HSE06 with spin–orbit coupling gives n-type carriers in parkerite-type Pd3Bi2Se2 a thermoelectric power at room temperature and a carrier density of 1e+18 cm⁻³ of -5 uV/K, a thermoelectric power at room temperature and a carrier density of 1e+19 cm⁻³ of -5 uV/K, a thermoelectric power at room temperature and a carrier density of 1e+20 cm⁻³ of -4 uV/K and a thermoelectric power at room temperature and a carrier density of 1e+21 cm⁻³ of 0 uV/K. r2SCAN with spin–orbit coupling gives valence-band holes in Ge1 In2 Se4 (C2/m) (remark: The undoped crystal's own electrons and holes change the coefficient by 10 μV/K or more up to 10¹⁹ per cm³ at 600 K and up to 10²⁰ at 900 K, and the second set's often at heavier doping and lower temperature too. Those values, of which some even have their sign reversed, hang on the gap, and on giving electrons and holes the same relaxation time. r2SCAN usually makes a gap too narrow. HSE06 gives these bands a gap of 0.56 eV) a thermoelectric power at room temperature and a carrier density of 1e+18 cm⁻³ of 486 uV/K, a thermoelectric power at room temperature and a carrier density of 1e+19 cm⁻³ of 299 uV/K, a thermoelectric power at room temperature and a carrier density of 1e+20 cm⁻³ of 129 uV/K and a thermoelectric power at room temperature and a carrier density of 1e+21 cm⁻³ of 43 uV/K.